LaPt5Ga2 [Immm] was studied in DFT (r2SCAN), where its NN Pt–Ga separation equals 2.44 angstrom and its NN La–Ga separation equals 3.22 angstrom.
rhombohedral chromium(III) chloride [R-3, No. 148] was studied in r²SCAN+U+rVV10, where its opposite-spin valence band edge below the VBM equals 0.56 eV and its energy of the other spin channel's band edge above the conduction band minimum equals 0.93 eV.
Pb incorporated on the Cu sublattice (Pb_{Cu}) (site 1 of 2) in enargite Cu3AsS4 (on 1 of 12 sublattice sites) was studied in BEEF-vdW (remark: doubtful: it includes the strain energy of another functional's geometry), where its substitution energy E_sub equals 0.50 eV.
Within DFT (r2SCAN), Ni2TiIn [Fm-3m] is found to have a mean Bader charge on nickel atoms of -0.74 e, a mean Bader charge on titanium atoms of 1.39 e and a mean Bader charge on indium atoms of 0.09 e.
Within DFT (r2SCAN), K2Zn(NH2)4 [P21/c] is found to have a heat of formation of -0.41 eV/atom.
In4AlN5 [R3m, No. 160] (uniaxial strain ε = -3% along [1-100]) was studied in PET-OMat-S (machine-learned potential), where its ΔE vs. the undeformed cell equals 6.661 meV per atom and its uniaxial stress (+ tensile, − compressive) equals -4.675 GPa.
Within r²SCAN+U shifted to the HSE06 gap, V4O5F7 [P21, No. 4] is found to have an absorption threshold for vertical transitions at α = 1 μm⁻¹ of 2.88 eV, a calculated onset energy in excess of the band gap Eg of 0.03 eV, an absorption threshold for vertical transitions at α = 10 μm⁻¹ of 3.05 eV, a direct optical absorption coefficient α at λ = 589 nm of 0.00 per μm and a limiting efficiency of a 0.5-micrometre-thick solar cell based on the direct absorption spectrum of 5.9 %.
Al incorporated on the Mg sublattice (Al_{Mg}) in L-Mg2NF was studied in hybrid DFT (HSE06), where its charge-state transition level (0/+) referenced to the VBM equals 3.56 eV and its donor ionization energy (0/+) equals 0.04 eV.